Calculated properties

monoclinic NaLi3Be2S4 in Cm
functional: r2SCAN+D3(BJ)
remark: doubtful: it includes the strain energy of another functional's geometry
mixing energy relative to Na2BeS2 and Li2BeS2 in the Ibam structure: 16.41 meV per atom